Computed values

| compound | space group | method | result |
|---|---|---|---|
| Sr2CuUS5 | Cmc21 | r2SCAN | EFG V_zz (Cu) -4.79 ×10²¹ V/m²; quadrupole asymmetry parameter for copper 0.93; unsigned quadrupole coupling constant (QCC) of Cu 25.5 MHz; Cu NQR frequency ν_NQR (highest line) 14.5 MHz |
| BaSeF6 | R-3m | r2SCAN | EFG V_zz (Ba) 10.5 ×10²¹ V/m²; quadrupole asymmetry parameter for barium 0.00; unsigned quadrupole coupling constant (QCC) of Ba 59.9 MHz; Ba NQR frequency ν_NQR (highest line) 30.0 MHz; EFG V_zz (Se) -0.38 ×10²¹ V/m²; quadrupole asymmetry parameter for selenium 0.00 |
| Y2GaSi2 | Immm | r2SCAN | EFG V_zz (Si) -4.09 ×10²¹ V/m²; quadrupole asymmetry parameter for silicon 0.68 |
| MnSO4 | F-43m | r2SCAN+U | EFG V_zz (Mn) 0.00 ×10²¹ V/m²; EFG V_zz (S) 0.016 ×10²¹ V/m²; quadrupole asymmetry parameter for sulfur 0.00; unsigned quadrupole coupling constant (QCC) of S 0.027 MHz; S NQR frequency ν_NQR (highest line) 0.014 MHz; EFG V_zz (O) 15.1 ×10²¹ V/m² |
| NaBaZrF7 | Pnma | r2SCAN | EFG V_zz (Na) -0.28 ×10²¹ V/m²; quadrupole asymmetry parameter for sodium 0.96; unsigned quadrupole coupling constant (QCC) of Na 0.704 MHz; Na NQR frequency ν_NQR (highest line) 0.402 MHz; EFG V_zz (Ba) -5.29 ×10²¹ V/m²; quadrupole asymmetry parameter for barium 0.25 |
| Ti2NbMo | C2/m | r2SCAN | EFG V_zz (Nb) -2.30 ×10²¹ V/m²; quadrupole asymmetry parameter for niobium 0.73; unsigned quadrupole coupling constant (QCC) of Nb 17.8 MHz; Nb NQR frequency ν_NQR (highest line) 2.83 MHz; EFG V_zz (Mo) 4.04 ×10²¹ V/m²; quadrupole asymmetry parameter for molybdenum 0.91 |
| Ho4RhIn | F-43m | r2SCAN | EFG V_zz (Rh) 10.6 ×10²¹ V/m²; quadrupole asymmetry parameter for rhodium 0.00; EFG V_zz (In) 10.8 ×10²¹ V/m²; quadrupole asymmetry parameter for indium 0.00; unsigned quadrupole coupling constant (QCC) of In 202 MHz; In NQR frequency ν_NQR (highest line) 33.6 MHz |
| Rb4MgCl6 | R-3c | r2SCAN+rVV10 | EFG V_zz (Mg) -0.014 ×10²¹ V/m²; quadrupole asymmetry parameter for magnesium 0.00; unsigned quadrupole coupling constant (QCC) of Mg 0.068 MHz; Mg NQR frequency ν_NQR (highest line) 0.020 MHz; EFG V_zz (Cl) 4.45 ×10²¹ V/m²; quadrupole asymmetry parameter for chlorine 0.25 |
| TlAc2CoO6 | P4mm | r2SCAN+U | EFG V_zz (Ac) 26.0 ×10²¹ V/m²; quadrupole asymmetry parameter for actinium 0.09 |
| Hf2Ni2Sn | Cmmm | r2SCAN | EFG V_zz (Hf) -11.5 ×10²¹ V/m²; quadrupole asymmetry parameter for hafnium 0.62; unsigned quadrupole coupling constant (QCC) of Hf 939 MHz; Hf NQR frequency ν_NQR (highest line) 193 MHz; EFG V_zz (Ni) 7.17 ×10²¹ V/m²; quadrupole asymmetry parameter for nickel 0.51 |
| Ba6Ge2O | P2_1/c | r2SCAN | EFG V_zz (Ge) 2.92 ×10²¹ V/m²; quadrupole asymmetry parameter for germanium 0.69; unsigned quadrupole coupling constant (QCC) of Ge 13.8 MHz; Ge NQR frequency ν_NQR (highest line) 2.21 MHz; EFG V_zz (O) 1.03 ×10²¹ V/m²; quadrupole asymmetry parameter for oxygen 0.42 |
| WMoNiB2 | Imm2 | r2SCAN | EFG V_zz (W) 4.39 ×10²¹ V/m²; quadrupole asymmetry parameter for tungsten 0.43; EFG V_zz (Mo) -2.15 ×10²¹ V/m²; quadrupole asymmetry parameter for molybdenum 0.88; unsigned quadrupole coupling constant (QCC) of Mo 1.14 MHz; Mo NQR frequency ν_NQR (highest line) 0.309 MHz |
| Zr3Ti3Ge2Si | P-62m | r2SCAN | EFG V_zz (Si) -1.58 ×10²¹ V/m²; quadrupole asymmetry parameter for silicon 0.00 |
| Pt6SnSb | P4/mmm | r2SCAN | EFG V_zz (Sn) -0.92 ×10²¹ V/m²; quadrupole asymmetry parameter for tin 0.00; EFG V_zz (Sb) 2.13 ×10²¹ V/m²; quadrupole asymmetry parameter for antimony 0.00; unsigned quadrupole coupling constant (QCC) of Sb 28.0 MHz; Sb NQR frequency ν_NQR (highest line) 8.39 MHz |
| BaSnRuO6 | P-31c | r2SCAN | EFG V_zz (Ba) 6.21 ×10²¹ V/m²; quadrupole asymmetry parameter for barium 0.68; unsigned quadrupole coupling constant (QCC) of Ba 35.4 MHz; Ba NQR frequency ν_NQR (highest line) 19.0 MHz; EFG V_zz (Sn) 10.4 ×10²¹ V/m²; quadrupole asymmetry parameter for tin 0.22 |
| CsBiMn2I8 | R-3 | r2SCAN+U+rVV10 | EFG V_zz (Cs) 3.00 ×10²¹ V/m²; quadrupole asymmetry parameter for cesium 0.00; unsigned quadrupole coupling constant (QCC) of Cs 0.249 MHz; Cs NQR frequency ν_NQR (highest line) 0.053 MHz; EFG V_zz (Bi) 0.055 ×10²¹ V/m²; quadrupole asymmetry parameter for bismuth 0.00 |